First-principles data

r2SCAN gives rhombohedral C2N3NaNb4 (No. 166) a net magnetic moment per f.u. of 0.00 μ_B.
HSE06+D3(BJ) gives Eu2GaAl (R3m) (remark: another spin order may be lower) a net magnetic moment per f.u. of 15.41 μ_B.
r2SCAN+U gives monoclinic CoIrLu2O6 (No. 14) a net magnetic moment per f.u. of 2.0 μ_B.
PBEsol predicts that cubic FeInMn6O2 (No. 225) (remark: another spin order may be lower) has a net magnetic moment per f.u. of 20.25 μ_B.
r2SCAN predicts that orthorhombic BFeNi (No. 62) has a net magnetic moment per f.u. of 2.80 μ_B.
r2SCAN gives cubic GdIn3 (No. 221) a net magnetic moment per f.u. of 0.00 μ_B.
r2SCAN gives tetragonal BeNi2Si3 (No. 115) a net magnetic moment per f.u. of 0.00 μ_B.
r2SCAN predicts that tetragonal CoPt2Ti (No. 123) has a net magnetic moment per f.u. of 0.00 μ_B.
PBE gives monoclinic Cr2CuS4 (No. 12) (remark: not the ground state) a net magnetic moment per f.u. of 2.48 μ_B.
r2SCAN+rVV10 predicts that orthorhombic Se2Si has a net magnetic moment per f.u. of 0.00 μ_B.
PBE gives tetragonal Eu2O4V (No. 139) a net magnetic moment per f.u. of 12.2 μ_B.
r2SCAN+rVV10 predicts that CaRuSi (P4/nmm) has a net magnetic moment per f.u. of 0.00 μ_B.
mBEEF gives Ir4CoAl5 (P4/mmm) (remark: other calculations of this phase find no net moment) a net magnetic moment per f.u. of 0.54 μ_B.
r2SCAN predicts that CsRb4Zn3F12 (Im-3m) has a net magnetic moment per f.u. of 1.0 μ_B.
PBE predicts that Mn3Cu2AuSn2 (Pm) (remark: another spin order may be lower) has a net magnetic moment per f.u. of 9.13 μ_B.
rev-vdW-DF2 gives orthorhombic ClInSeSn (No. 31) a net magnetic moment per f.u. of 0.00 μ_B.
r2SCAN+rVV10 predicts that monoclinic NaP2SbSe6 (No. 4) has a net magnetic moment per f.u. of 0.00 μ_B.
PBE0 gives cubic BeCl2 (No. 217) a net magnetic moment per f.u. of 0.00 μ_B.
r2SCAN predicts that tetragonal LiRh2Si2 (No. 127) has a net magnetic moment per f.u. of 0.00 μ_B.
r2SCAN gives hexagonal Al3C5Zr3 (No. 194) a net magnetic moment per f.u. of 0.00 μ_B.
r2SCANh predicts that Lu6In5CrO18 (Cm) (remark: the magnetic order is undecided) has a net magnetic moment per f.u. of 3.0 μ_B.
r2SCAN+U gives triclinic CsNiO8Os2 (No. 2) a net magnetic moment per f.u. of 1.00 μ_B.
r2SCAN predicts that hexagonal Fe2Y (No. 194) has a net magnetic moment per f.u. of 3.86 μ_B.
r2SCAN predicts that hexagonal Ca3GeMn3Sn2 (No. 189) (remark: the magnetic order is undecided) has a net magnetic moment per f.u. of 0.00 μ_B.